Zr₃Os₂Hg₂ (#139) by r²SCAN -> volume of the conventional unit cell (14 atoms) 272.3 Å³
Zn₂SnSe₃S (#8) by PET-OMat-S (machine-learned potential) -> volume of the conventional unit cell (Z = 2) 363.1 Å³
CaRhBi (Pnma) by PBEsol -> volume of the conventional unit cell 270.1 Å³, number of atoms in the cell 12
LaBi₃ (#63) by r²SCAN+rVV10 -> volume of the conventional unit cell (16 atoms) 518.4 Å³
Ag₂ZnBr₂I₂ (#1) by r²SCAN -> volume of the conventional unit cell 230.5 Å³, number of atoms in the cell 7
ScCdSi (#187) by PBE -> volume of the conventional unit cell (6 atoms) 114.8 Å³
In2Al2Sb3As (P-4m2) by PBEsol -> volume of the conventional unit cell 241.1 Å³, number of formula units Z 1
SrAg₂Se₂ (#164) by BLYP -> volume of the conventional unit cell (5 atoms) 136.5 Å³
Ba₃CaRh₂O₈ (#164) by MACE-MPA-0 (machine-learned potential) -> volume of the conventional unit cell 243.2 Å³, number of formula units Z 1
Ag3Cu5 (P2/m) by PBEsol -> volume of the conventional unit cell 107.9 Å³, number of formula units Z 1, volume per atom 13.49 Å³
KLuO2 (P63/mmc) by r²SCAN -> volume of the conventional unit cell (8 atoms) 121.6 Å³
CoPt3Ge4 (Pm) by SevenNet-l3i5 (machine-learned potential) -> volume of the conventional unit cell 127.4 Å³, number of atoms in the cell 8